{"formula": "stannite copper cadmium germanium sulfide", "lab value": "Cu2CdGeS4 (orthorhombic, Pmn21): density = 4.6 g/cm³ (calculated from X-ray cell)", "xc": "r2SCAN", "shear modulus [GPa]": 29.8, "Young's modulus [GPa]": 79.2, "Poisson ratio": 0.33, "density [g/cm³]": 4.62, "hydrostatic bulk modulus [GPa]": 77.2, "universal anisotropy index": 0.92}